{"formula": "In3GaP3Bi", "sg": "Cm", "xc": "HSE06 hybrid DFT", "volume of the unit cell (16 atoms) [Å³]": 430.8}
{"formula": "trinickel tetrasulfide", "sg": "R3̄m, rhombohedral", "xc": "rev-vdW-DF2", "cell volume V (hexagonal axes, 21 atoms) [Å³]": 312.5}